Compound, Space group, Theory, Result
Na3BiO4, Pmn21, r²SCAN, cell volume V 266.9 Å³; number of formula units Z 2
Li2Ag4O3, C2/m, GGA-PBEsol, cell volume V (Z = 4) 470.9 Å³
rhombohedral rubidium lutetium indium fluoride (Rb2LuInF6), R-3, r2SCAN+rVV10, volume of the conventional unit cell (hexagonal axes) 587.7 Å³; number of formula units Z 3; volume per atom 19.59 Å³
AgIr2Sn2, P-3m1, MACE-MPA-0 (machine-learned potential), unit cell volume 97.19 Å³; number of atoms in the cell 5
rhombohedral Ta-W compound Ta2W5, R-3m, PET-MAD-S 1.6 (machine-learned potential), volume of the unit cell (hexagonal axes) 345.5 Å³; number of formula units Z 3
monoclinic Ge5STe4, C2/m, optB88-vdW, cell volume V 536.4 Å³; number of formula units Z 2
orthorhombic Zr-Pt-Zn compound Zr4PtZn, Cmmm, r2SCAN+SOC, unit cell volume (12 atoms) 242.6 Å³
orthorhombic silver sulfide (AgS), Cmcm, r²SCAN, unit cell volume (24 atoms) 527.0 Å³